Computed values

[PBEsol] La2Zr2O7 (space group C2/m), +3% biaxial strain in the (001) plane: E_strained − E_unstrained = 14.32 meV atom⁻¹, mean in-plane stress σ∥ (positive = tensile) = 4.263 GPa
[r²SCAN + spin-orbit coupling] orthorhombic Ag₂GeTe₂S (space group Cmc2₁, No. 36) (remark: The undoped crystal's own electrons and holes change the coefficient by 10 μV/K or more up to 10¹⁸ per cm³ at 300 K, up to 10¹⁹ at 600 K and up to 10²⁰ at 900 K, and the second set's often at heavier doping and lower temperature too. Those values, of which some even have their sign reversed, hang on the gap, and on giving electrons and holes the same relaxation time. r2SCAN usually makes a gap too narrow. HSE06 gives these bands a gap of 0.62 eV): σa/τ (undoped, 300 K) = 0.019 ×10¹⁸ per Ω m s, σa/τ (undoped, 600 K) = 0.35 ×10¹⁸ per Ω m s, σa/τ (undoped, 900 K) = 1.3 ×10¹⁸ per Ω m s, b-axis electrical conductivity per relaxation time σ/τ of the undoped material at room temperature = 0.019 ×10¹⁸ per Ω m s, b-axis electrical conductivity per relaxation time σ/τ of the undoped material at 600 K = 0.32 ×10¹⁸ per Ω m s, b-axis electrical conductivity per relaxation time σ/τ of the undoped material at 900 K = 1.1 ×10¹⁸ per Ω m s
[r2SCAN] orthorhombic Fe₄Ge₃ (space group Cmcm, No. 63): formation energy per atom = 0.0 eV atom⁻¹
[r2SCAN] MnAu5 (space group P-62m): net spin moment = 0.0 μ_B/atom